r2SCAN+rVV10 predicts that BaHgSnTe4 (P4/nbm) has a unit cell volume of 532.7 Å³ and a number of formula units Z of 2. DFT (PBEsol) predicts that MgIn2GeO6 (P4/mmm) has a cell volume V of 108.3 Å³ and a number of atoms in the cell of 10. r2SCAN meta-GGA gives Mg2Cd2HgTe2Se3 (P1) a unit-cell volume (10 atoms) of 305.3 Å³ and a volume per atom of 30.53 Å³. r2SCAN meta-GGA predicts that MnP-type PtGe (Pnma) has a cell volume V of 131.3 Å³, a number of atoms in the cell of 8 and a volume per atom of 16.41 Å³. r2SCAN meta-GGA gives YU3Bi4 (Pm-3m) a cell volume V of 270.2 Å³, a number of atoms in the cell of 8 and a volume per atom of 33.77 Å³. MACE-MPA-0 (machine-learned potential) predicts that TaTiV2O8 (Cm) has a unit cell volume (24 atoms) of 307.0 Å³ and a volume per atom of 12.79 Å³. r2SCAN meta-GGA gives Ni5Cu4Ge2Sb (P3m1) (remark: doubtful: the cells may differ in a second way, such as a distortion that only some of them made, so their differences needn't come from the stated change) a cell volume V (12 atoms) of 148.2 Å³. MS-PBEl predicts that IrCuGa4 (I422) has a cell volume V of 183.7 Å³ and a number of atoms in the cell of 12. r2SCAN meta-GGA predicts that PtNi3O6 (R3) (remark: not the ground state) has a unit cell volume (hexagonal axes, 30 atoms) of 291.1 Å³ and a volume per atom of 9.702 Å³. DFT (PBEsol) gives Cs2SnCl4I2 (I4/mmm) a conventional cell volume (18 atoms) of 628.7 Å³. MACE-MPA-0 (machine-learned potential) predicts that Zr3C2N (P-3m1) has a unit cell volume of 77.03 Å³ and a number of atoms in the cell of 6. PBE+U predicts that BaMn2B2O6 (I4/mcm) has a unit cell volume of 651.2 Å³ and a number of atoms in the cell of 44. DFT-LDA predicts that chalcopyrite CuGaSe2 has a unit cell volume of 337.7 Å³ and a number of atoms in the cell of 16. PET-MAD-S 1.6 (machine-learned potential) predicts that Y5Sb3 (P6_3/mcm) has a volume of the conventional unit cell (Z = 2) of 441.4 Å³ and a volume per atom of 27.59 Å³. MACE-MPA-0 (machine-learned potential) gives IrO2 (Pa-3) a unit cell volume (12 atoms) of 122.1 Å³. r2SCAN meta-GGA gives Ta3Sb (Pm-3n) a volume of the conventional unit cell (Z = 2) of 146.8 Å³. r2SCAN meta-GGA predicts that ScAu4In (C2/m) has a cell volume V (12 atoms) of 224.4 Å³ and a volume per atom of 18.70 Å³. HSE06+D3 gives BaBi2O4 (R-3m) a cell volume (hexagonal axes, 21 atoms) of 431.6 Å³ and a volume per atom of 20.55 Å³. r2SCAN meta-GGA predicts that ordered Ge0.5Si0.5 (P2_1) has a unit cell volume of 683.5 Å³ and a number of atoms in the cell of 32. r2SCAN meta-GGA gives ScV2B4C (R-3m) a unit cell volume (hexagonal axes, 24 atoms) of 211.9 Å³ and a volume per atom of 8.830 Å³. DFT (PBE) gives Li2HCl (P4/mmm) a unit cell volume of 55.40 Å³ and a number of atoms in the cell of 4. r2SCAN+rVV10 gives SnTe3 (P2_1/m) a volume of the unit cell (Z = 2) of 268.4 Å³. SevenNet-0+D3(BJ) (machine-learned potential) predicts that Mg4SiGeO8 (F-43m) has a cell volume of 548.4 Å³ and a number of formula units Z of 4. DFT (PBEsol) predicts that cubic perovskite TlMnF3 has a volume of the unit cell (Z = 1) of 74.48 Å³ and a volume per atom of 14.90 Å³.